Computed values

- Ag$_{2}$Ru$_{2}$O$_{7}$ (space group Fd-3m, no. 227): r2SCAN net magnetic moment μ 0.15 μB per atom
- copper diphosphide (space group P2$_{1}$/c, no. 14): r²SCAN + spin-orbit coupling (remark: The undoped crystal's own electrons and holes change the coefficient by 10 μV/K or more up to 10¹⁸ per cm³ at 900 K, and the second set's often at heavier doping and lower temperature too. Those values hang on the gap, and on giving electrons and holes the same relaxation time. r2SCAN usually makes a gap too narrow. HSE06 gives these bands a gap of 1.52 eV) σ/τ (undoped, best-conducting axis, 600 K) 0.0011 ×10¹⁸ per Ω m s, σ/τ (undoped, best-conducting axis, 900 K) 0.051 ×10¹⁸ per Ω m s, relaxation-time-normalized conductivity at 600 K (undoped, second-highest principal value) 0.00095 ×10¹⁸ per Ω m s, relaxation-time-normalized conductivity at 900 K (undoped, second-highest principal value) 0.044 ×10¹⁸ per Ω m s, smallest principal value of intrinsic σ/τ at 600 K 0.00073 ×10¹⁸ per Ω m s, smallest principal value of intrinsic σ/τ at 900 K 0.031 ×10¹⁸ per Ω m s
- K2Co(C2O4)2·6H2O (space group P21/c): r²SCAN+U+rVV10 effective DOS N$_{v}$ (T = 300 K) 9.5e+20 cm⁻³, ΔE to next VB (same spin) 0.00 eV, energy separation between the spin-up and spin-down valence-band maxima 0.10 eV
- CoSnTeO6 (space group P-31c), (2-1-14) surface, ending in half a plane of O over half a plane of O and O, from the bulk band edges: r²SCAN+U CBM depth below vacuum 5.63 eV
- AgZrF$_{5}$ (space group Immm, no. 71): r2SCAN conduction-band effective mass 0.70 m_e
- NbBO4 (space group I41/a): HSE06 calculated smallest direct band-gap energy E$_{g}$,dir 4.11 eV
- CaF2 (space group Fm-3m), W migration by the interstitial mechanism, fluorite-type, charge +2: r2SCAN (remark: 4 of the search's elastic bands or relaxations gave no result, which could hide a lower path; r2SCAN's barrier changed by -0.58 eV from the smaller supercell to the larger, so it may not be converged in the cell's size; The program warned of excitonic_instability at the lowest form or on the highest hop, so an electronic state may not be the lowest; At the highest saddle the closed shell isn't the lowest electronic state) barrier to long-range migration in three dimensions 3.67 eV
- Gd$_{4}$Zr$_{3}$O$_{12}$ (space group P-1, no. 2), at 600 K: r2SCAN lattice component of thermal conductivity (κ$_{l}$) 1.8 W/mK, κ$_{lat}$ without phonon-isotope scattering 1.8 W/mK, lattice thermal conductivity at a grain size of 100 nm 1.6 W/mK, lattice contribution to the thermal diffusivity 0.63 mm²/s, C$_{V}$/V 2.87 MJ/(m³ K), anharmonic linewidth/frequency (heat-capacity-weighted, %) 6.6
- (ZnO)$_{0.535}$(SnO$_{2}$)$_{0.302}$(Ga$_{2}$O$_{3}$)$_{0.099}$(In$_{2}$O$_{3}$)$_{0.064}$ glass: r²SCAN+rVV10 (remark: a learned potential made the glass) material density 6.028 g/cm3, elastic modulus 108.832 GPa, average cation coordination 4.867, mean nearest-neighbour bond distance 2.020 Å, energy of formation from the elements -1.730 eV per atom
- Li$_{2}$Cr(CO$_{3}$)(PO$_{4}$) (space group P2$_{1}$, no. 4): r²SCAN+U enthalpy of formation -2.29 eV per atom
- double perovskite NaMgLaWO$_{6}$ (space group C2/m, no. 12), lead substituting for sodium ($\mathrm{Pb_{Na}}$), 1 in 4: DD-RSH-CAM calculated largest gap near E$_{F}$ 3.945 eV, calculated occupied-unoccupied gap 0.000 eV, total spin magnetic moment of the cell 1 Bohr magnetons, maximum atom-resolved spin moment 0.235 Bohr magnetons
- Sn$_{3}$Se$_{2}$S$_{2}$ (space group C2/m, no. 12), at 300 K: r²SCAN+rVV10 v$_{median}$ of heat carriers along the axis of smallest κ 1.2 km/s, median lifetime of heat-carrying phonons along the direction of lowest thermal conductivity 16 ps